{"formula": "SiTe", "sg": "Cm, #8", "xc": "r²SCAN+rVV10", "nearest neighbours (Si–Si) [Å]": 2.36, "nearest neighbours (Si–Te) [Å]": 2.53}
{"formula": "S2Br2", "sg": "Aea2", "xc": "r²SCAN+rVV10", "elastic constant (C11) [GPa]": 22.3, "elastic constant (C12) [GPa]": 7.5, "elastic constant (C13) [GPa]": 10.3, "elastic constant (C22) [GPa]": 15.2, "elastic constant (C23) [GPa]": 4.4, "elastic constant (C33) [GPa]": 17.6}
{"formula": "La3Pd", "sg": "Cmcm", "case": "neutral Pd-on-La antisite (15-fold site), 24-atom cell", "xc": "r2SCAN", "largest shift of a host atom [Å]": 0.809}
{"formula": "TaPu₂Ca₃N₆", "sg": "C2/m, #12", "xc": "r2SCAN", "sizes of spin moments (with spin-orbit coupling, Pu) [μB]": 3.73, "net spin moment (with spin-orbit coupling) [μB per formula unit]": 8.64}
{"formula": "SnIn₂CaN₄", "sg": "I-42m, #121", "xc": "r2SCAN", "net moment [μB per atom]": 0.00}
{"formula": "1L-HfSe₂/Co(0001)", "xc": "r²SCAN+rVV10", "unrelaxed work of separation [J/m²]": 1.043, "spacing [Å]": 2.318, "work function of the contact [eV]": 5.106, "change of vacuum level on adding the sheet [eV]": -0.307}
{"formula": "Cu₂Mg₂Ba", "sg": "I4/mmm, #139", "case": "uniaxial strain ∥ [001]: +0.75%", "xc": "r²SCAN+SOC", "volume [Å³ per atom]": 23.6}
{"formula": "Al₄CO₄", "sg": "Cmc2₁, #36", "lab value": "Al4CO4 (orthorhombic): refractive index 1.985 (at 589 nm, least principal value)", "xc": "r2SCAN", "lowest optical phonon at the zone centre (negative if imaginary) [cm⁻¹]": 158.4, "mean electronic relative permittivity": 3.143, "long-wavelength refractive index (mean over directions)": 1.773}